Computed values

ErCu4Al8 in I4/mmm, (101) surface, ending in half a plane of Al over ErCu2Al2
functional: r²SCAN
work function: 4.17 eV

monoclinic P₂Pd₈Sb (100) surface in C2/m, monoclinic, 3.5 Å thick film
functional: HSEsol
remark: doubtful: the k-mesh, or the interpolation on it, may be too coarse
work function: 4.84 eV

Ba2Pt6AlP in R-3m, (11-20) surface, 9.8 Å film
functional: r²SCAN
work function: 4.25 eV

AsRh, (100)-cut slab, ≈11-Å-thick layer
functional: LDA
work function: 5.16 eV

hexagonal Bi₃CuZr₅ (112̄0) surface in P6₃/mcm, hexagonal, Bi termination above Zr, 2 Bi, 2 Zr and Zr₄Cu₂
functional: r²SCAN
work function: 4.05 eV

hexagonal Bi₅Nd₃Sc (213̄0) surface in P6₃/mcm, hexagonal
functional: r2SCAN+rVV10
work function: 3.66 eV

rhombohedral AlPd₆ (101̄7) surface in R3̄m, rhombohedral
functional: r²SCAN
work function: 4.95 eV

cubic BaGaPt (111) surface in P2₁3, cubic, Pt termination above 3 Ga
functional: r²SCAN
work function: 3.60 eV